In1 La3 O6 in Cmc21, In-site Mg (Mg_In)
functional: r²SCAN with HSE06 band edges
unpaired electrons (charge +1): 0.00
unpaired electrons (charge 0): 1
unpaired electrons (charge -1): 0.00

Pt1 Tl2 in I4/mcm
functional: DFT (r2SCAN)
density: 14.80 g/cm³
energy above competing phases: 25 meV/atom
cohesive energy: 3.39 eV/atom
states at Fermi level: 0.36 per eV per atom

Sr2In in I4/mmm
functional: DFT (r2SCAN)
elastic constant (C11): 37.9 GPa
elastic constant (C12): 12.3 GPa
elastic constant (C13): 14.1 GPa
elastic constant (C33): 27.0 GPa
elastic constant (C44): 16.0 GPa
elastic constant (C66): 18.6 GPa

Ag1 Cl4 Sc1 in C2/m
functional: r²SCAN+rVV10
nearest neighbours (Sc–Cl): 2.45 Å
nearest neighbours (Ag–Cl): 2.65 Å

Br1 N1 Th1 in P4/nmm, Th-site Tm (Tm_Th), in the growth limit that most favours this defect
functional: r²SCAN+rVV10 with HSE06 band edges
formation energy with Fermi level at valence band top (charge +3): -1.11 eV
formation energy with Fermi level at valence band top (charge +1): 1.56 eV
formation energy with Fermi level at valence band top (charge -1): 2.44 eV

Ag1 Ca3 F20 Hf3 in P63/m
functional: DFT (r2SCAN)
electrons per atom (filled shells, Ag 4d): 9.3
band centre from the valence band top (filled shells, Ag 4d): -1.63 eV
electrons per atom (filled shells, Hf 5d): 1.4
band centre from the valence band top (filled shells, Hf 5d): -3.82 eV
electrons per atom (filled shells, F 2p): 5.6
band centre from the valence band top (filled shells, F 2p): -2.62 eV

Cl6 In1 Pu1 V1 in P-31c
functional: r²SCAN+U+rVV10
net moment: 0.00 μB per atom

Ge1 La1 Se1 Y1 in R3m, (11-20) slab, film thickness 4.2 Å
functional: DFT (LDA)
surface ionization energy: 3.71 eV

wurtzite AlN in P63mc, B–N defect pair (B_Al–N_i)
functional: hybrid DFT (HSE06)
remark: the host may rearrange around B_Al–N_i(-3); B_Al–N_i(-3) may not be converged
binding energy (positive if they attract) (B_Al(0) + N_i(-3) → B_Al–N_i(-3)): 1.51 eV

Hf7Ga2O6 in C2/m
functional: PET-OMat-S (machine-learned potential)
shear modulus (Hill average): 80.66 GPa
Young's modulus (Hill average): 207.5 GPa
Poisson's ratio (Hill average): 0.287
longitudinal speed of sound in a polycrystal: 4.834 km/s
transverse speed of sound in a polycrystal: 2.644 km/s
elastic Debye temperature: 362.1 K

Au1 Sb1 Se1 in Pc
functional: r²SCAN+rVV10 shifted to the HSE06 gap
refractive index at 589 nm (at 5° from a): 3.70
refractive index at 589 nm (along b): 5.07
refractive index at 589 nm (nearly perpendicular to the ab plane): 5.53

ordered GaSe0.75S1.25 in P1, -1.2% biaxial strain parallel to (001)
functional: DFT (r2SCAN)
remark: without LO-TO splitting
top optical phonon: 408 cm⁻¹